{"formula": "stannic fluoride (SnF₄)", "sg": "I4/mmm, No. 139", "xc": "r²SCAN+rVV10 and r²SCAN", "position of the strongest Raman peak [cm-1]": 599, "integrated intensity of the strongest Raman line as a percentage of the total": 79, "Raman scattering efficiency of the most intense mode [×10⁻⁹ per cm per sr]": 95, "differential Raman cross section per unit volume summed over all lines [×10⁻⁹ per cm per sr]": 120, "Tr(ε_∞)/3": 2.37}
{"formula": "O3-nickel(IV) oxide", "xc": "r²SCAN+U+rVV10 and r²SCAN+U and r²SCAN", "position of the strongest Raman peak [cm-1]": 605, "integrated intensity of the strongest Raman line as a percentage of the total": 54, "Raman scattering efficiency of the most intense mode [×10⁻⁹ per cm per sr]": 2700, "differential Raman cross section per unit volume summed over all lines [×10⁻⁹ per cm per sr]": 5000, "Tr(ε_∞)/3": 9.44}
{"formula": "AgCuAl2O4", "sg": "P-6m2", "xc": "r²SCAN", "position of the strongest Raman peak [cm-1]": 738, "integrated intensity of the strongest Raman line as a percentage of the total": 50, "Raman scattering efficiency of the most intense mode [×10⁻⁹ per cm per sr]": 460, "differential Raman cross section per unit volume summed over all lines [×10⁻⁹ per cm per sr]": 920, "Tr(ε_∞)/3": 5.30}
{"formula": "BaSiB2Se6", "sg": "P1", "xc": "r²SCAN", "position of the strongest Raman peak [cm-1]": 226, "integrated intensity of the strongest Raman line as a percentage of the total": 16, "Raman scattering efficiency of the most intense mode [×10⁻⁹ per cm per sr]": 600, "differential Raman cross section per unit volume summed over all lines [×10⁻⁹ per cm per sr]": 3700, "Tr(ε_∞)/3": 6.35}
{"formula": "rhombohedral cesium trichlorogermanate", "sg": "R3m, No. 160", "xc": "r²SCAN+rVV10 and r²SCAN", "position of the strongest Raman peak [cm-1]": 187, "integrated intensity of the strongest Raman line as a percentage of the total": 70, "Raman scattering efficiency of the most intense mode [×10⁻⁹ per cm per sr]": 7500, "differential Raman cross section per unit volume summed over all lines [×10⁻⁹ per cm per sr]": 11000, "Tr(ε_∞)/3": 3.91}
{"formula": "CaLaGa3S7", "sg": "P21", "xc": "r²SCAN", "position of the strongest Raman peak [cm-1]": 323, "integrated intensity of the strongest Raman line as a percentage of the total": 16, "Raman scattering efficiency of the most intense mode [×10⁻⁹ per cm per sr]": 290, "differential Raman cross section per unit volume summed over all lines [×10⁻⁹ per cm per sr]": 1800, "Tr(ε_∞)/3": 5.24}
{"formula": "Ag2MgSiTe4", "sg": "I-42m", "xc": "r²SCAN+rVV10 and r²SCAN", "position of the strongest Raman peak [cm-1]": 150, "integrated intensity of the strongest Raman line as a percentage of the total": 62, "Raman scattering efficiency of the most intense mode [×10⁻⁹ per cm per sr]": 8900, "differential Raman cross section per unit volume summed over all lines [×10⁻⁹ per cm per sr]": 14000, "Tr(ε_∞)/3": 7.99}
{"formula": "Ba3MgTiWO9", "sg": "P63mc", "xc": "r²SCAN", "position of the strongest Raman peak [cm-1]": 825, "integrated intensity of the strongest Raman line as a percentage of the total": 31, "Raman scattering efficiency of the most intense mode [×10⁻⁹ per cm per sr]": 240, "differential Raman cross section per unit volume summed over all lines [×10⁻⁹ per cm per sr]": 770, "Tr(ε_∞)/3": 4.14}